| formula | symmetry | case | theory | remark | result |
|---|---|---|---|---|---|
| Rb3Cu2F7 | I4/mmm | - | r²SCAN | - | nearest neighbours (Cu–F) 1.93 Å; nearest neighbours (Rb–F) 2.83 Å |
| BaGeB2Se6 | P1 | temperature: 600 K | r²SCAN | - | lattice thermal conductivity (a) 1.1 W/(m K); lattice thermal conductivity (b) 0.94 W/(m K); lattice thermal conductivity (c) 0.92 W/(m K) |
| CoTeBr | Pmmn | isolated sheet, 2-layer slab | vdW-DF | - | work function 5.7 eV |
| ZrTaNb | P3m1 | biaxially strained by -3.6% in the (0001) plane | r²SCAN | - | strain normal to the (0001) plane 4.351 % |
| La4PtSeS2 | P2/m | - | r²SCAN+rVV10 | - | volume 27 Å³ per atom |
| MgAlAsSe | Pmn21 | - | r²SCAN | - | electronic permittivity by r2SCAN 6.01 |
| Ba3InCl3F6 | P63/m | - | r²SCAN | - | electron Frohlich coupling 4.67; electron polaron binding 161 meV; electron polaron mass 2.6 m_e; hole Frohlich coupling 9.11; mean longitudinal polar phonon 32 meV |
| C10H10Br4I2N2O2U | P-1 | - | r²SCAN+rVV10 | - | energy above hull 202 meV/atom; cohesive energy 4.66 eV/atom; density 3.37 g/cm³; formation energy with spin-orbit coupling -0.449 eV/atom |
| CsIF | I4/mmm | - | EV93 | - | mean electronic relative permittivity 2.975; long-wavelength refractive index (mean over directions) 1.725 |
| SrTiO3/SrTi0.5Hf0.5O3, (001) orientation, at the in-plane lattice constant of SrTiO3 | - | - | a dielectric-dependent hybrid with spin–orbit coupling | this method failed a lab check: barrier for electrons | electron barrier from the first layer into the second 0.869 eV |
| LiCu2GaS4 | I-4 | - | r²SCAN | - | width of the clear window above the lowest plasmon 0.00 eV; width of the hyperbolic range of photon energy 0.00 eV; chroma C* 19; lightness L* 32; redness a* 17; yellowness b* -7 |
| AgCdScSe3 | Cm | - | GGA-PBEsol | - | volume 27 Å³ per atom |
| Ag2Ti4O9 | C2/m | - | DD-r²SCANH with spin-orbit coupling | - | calculated band gap 3.5 eV |
| Zr3Cu2Si4 | C2/m | - | r²SCAN | - | field gradient Vzz (Cu) -2.55 ×10²¹ V/m²; field gradient's asymmetry (Cu) 0.77; quadrupole coupling size (Cu) 13.6 MHz; highest NQR line (Cu) 7.42 MHz |
| MnNiRuZn | P4mm | - | r²SCAN | - | field gradient Vzz (Zn) -0.38 ×10²¹ V/m²; field gradient's asymmetry (Zn) 0.00; quadrupole coupling size (Zn) 1.13 MHz; highest NQR line (Zn) 0.339 MHz |
| TiTa3B4 | Pmm2 | - | r²SCAN | - | elastic constant (C44) 238 GPa; elastic constant (C55) 211 GPa; elastic constant (C66) 276 GPa |